CuAlSeS (space group I212121); r²SCAN+rVV10; total magnetic moment 0.00 μB/formula unit
β-Mn-type Mo3Al2C; DFT (r2SCAN); magnetic moment 0.00 μB per formula unit
Rb2NpF7 (space group C2/c); r²SCAN+U; net magnetic moment per f.u. 2.0 Bohr magnetons
Mg2Cd2TeSe3 (space group C2); DFT (r2SCAN); magnetic moment per formula unit 0.00 μB
LaTaN3 (space group Pbam); DFT (r2SCAN); total spin moment per formula unit 0.00 μB
Sc2Rh2IrZn (space group P-3m1); DFT (r2SCAN); total spin moment per formula unit 0.00 μB
Mn3FeSn2F12 (space group C2); PBE0 (remark: another spin order may be lower); net moment per formula unit 19.00 μB
Mg4RhCu6P6 (space group Im-3m); DFT (PBEsol); net magnetic moment 0.00 μB/formula unit